Co4Ge3Sb6Te3 (R-3), temperature: 300, bands: hse06, carriers: electrons, doping: 19 by AMSET without the carriers' screening of phonons (r2SCAN's bands fitted to HSE06's, with spin-orbit coupling) → μn at 300 K from AMSET 90 cm²/Vs, μe (AMSET, 300 K, second-best axis) 81 cm²/Vs, ratio of POP to total scattering rate for electrons in the pristine crystal at T = 300 K 90 %, polar optical phonon scattering rate of electrons in the pure crystal at 300 K 18.3 per ps, μn from AMSET at 300 K and 10¹⁹ electrons/cm³ 60 cm²/Vs, electron conductivity σn at 300 K (10¹⁹ electrons/cm³, AMSET) 96 S/cm